Compound, Space group, Case, Method, Remark, Result
C5H12AlN, "P21/c, No. 14", -, r²SCAN+rVV10, -, field gradient Vzz (N) -6.87 ×10²¹ V/m²; field gradient's asymmetry (N) 0.80; quadrupole coupling size (N) 3.40 MHz; highest NQR line (N) 3.22 MHz; field gradient Vzz (Al) -3.78 ×10²¹ V/m²; field gradient's asymmetry (Al) 0.88
La2SnSe, "P4/mmm, No. 123", -, r²SCAN+rVV10, -, energy of formation -1.6 eV per atom
Ni9Zn2Ga, P4/mmm, -, r²SCAN, -, interband ε2 (0.5 eV) 49; interband ε2 (0.75 eV) 67; interband ε2 (1 eV) 69; interband ε2 (1.25 eV) 42; interband ε2 (1.5 eV) 29; interband ε2 (2 eV) 21
GdRu2SiP, "I4mm, No. 107", -, r²SCAN, -, net moment 0.0 μB per atom
Ta2WS5Se, "Cm, No. 8", "two-dimensional structure, layer count 1", r²SCAN+D3(BJ), doubtful, work function 5.9 eV
rhombohedral Sb(0001)/tetragonal V8N(100) stack, -, -, r²SCAN+rVV10, -, work of separation 2.57 J/m²; shortest distance across 2.58 Å; contact potential -0.68 eV
hexagonal delafossite CuScO2, -, -, r²SCAN, -, "rms displacement at 298 K (Cu, c) 0.066 Å; rms displacement at 298 K (Cu, perpendicular to c) 0.139 Å; rms displacement at 298 K (Sc, c) 0.094 Å; rms displacement at 298 K (Sc, perpendicular to c) 0.064 Å; rms displacement at 298 K (O, c) 0.070 Å; rms displacement at 298 K (O, perpendicular to c) 0.080 Å"
Hg3ZnSe4, I-42m, -, Stillinger-Weber (force field), without LO-TO splitting, top optical phonon 294 cm⁻¹